We ran r²SCAN+D3(BJ) on Ta2WTe3S3 in Cm, monoclinic (remark: doubtful: the cell and its end members may not have kept one structure) and found that its energy relative to the composition-weighted average of Ta2WTe6 and Ta2WS6 in their C2/m forms is 2.849 meV per atom.